DFT results

With HSE06 hybrid DFT, we obtain for orthorhombic bismuth metasilicate (space group Cmc2₁) a calculated least direct gap of 4.02 eV, a calculated band gap with spin-orbit coupling of 3.68 eV and a calculated least direct gap with spin-orbit coupling of 3.74 eV.